Computed values

Al₄P₃Bi [R3m] by r²SCAN+SOC → D(E) averaged from about 0.2 eV below to about 0.2 eV above E_F 0.092 states/eV per atom
K₂TlSbI₆ [R3] by r²SCAN+rVV10 → heat of formation -0.94 eV per atom
intermetallic Hf₅Ru₄Co [P4/mmm] by DFT-r2SCAN → heat of formation -0.77 eV per atom
Ti₄C₂SbP [P-6m2] by DFT-r2SCAN → bulk modulus K 166 GPa
TaIr3O8 [R-3] by DFT-HSE06 → D(E) averaged from about 0.4 eV below to about 0.4 eV above E_F 0.257 states/eV per atom
Cu2Au2Sn [P4/mbm] by DFT-r2SCAN → V_zz at the Cu nucleus 2.87 ×10²¹ V/m², Cu quadrupolar asymmetry parameter η_Q 0.10, Cu NQCC (absolute value) 15.3 MHz, highest nuclear quadrupole resonance frequency of copper 7.65 MHz, V_zz at the Sn nucleus 14.2 ×10²¹ V/m², Sn quadrupolar asymmetry parameter η_Q 0.00
Ti₄AlAsN₂ [P-6m2] by DFT-r2SCAN → shortest Ti–N bond length 2.09 Å, shortest Ti–As bond length 2.57 Å, shortest Ti–Al bond length 2.84 Å
Mn₃CrO₈ (manganese chromium oxide) [R-3m] by r²SCAN + SOC → orbital contribution to the Cr magnetic moment with spins oriented along the a axis -0.043 μ_B
VW5Mo4 [P4/mmm] by DFT-r2SCAN → resistivity × MFP, worst axis 11.0 ×10⁻¹⁶ Ω m²
SrAl₃Si (strontium aluminum silicide) [I4mm] by DFT-PBEsol → D(E) averaged from about 0.4 eV below to about 0.4 eV above E_F 0.414 states/eV per atom
TiTaGe₂Si₂ [F222] by DFT-PBEsol → lowest zone-center optical phonon frequency (negative if imaginary) 110.4 cm-1
rock-salt LiF (100) grown on hexagonal Al₅C₃N (0001) by r²SCAN+rVV10 → ideal work of separation (W_sep) 0.563 J m-2, shortest film–substrate distance 2.06 Å, interfacial dipole shift -1.16 eV